Calculated properties

1. LiNb2O5 (Cmcm): r2SCAN with the gap of HSE06, with independent particles largest principal refractive index in the long-wavelength limit 4.26, effective single-oscillator energy 1.2 eV
2. Lu<sub>3</sub>ScO<sub>6</sub> (Ia-3): r2SCAN with the gap of HSE06, with independent particles largest principal refractive index in the long-wavelength limit 1.95, effective single-oscillator energy 10.5 eV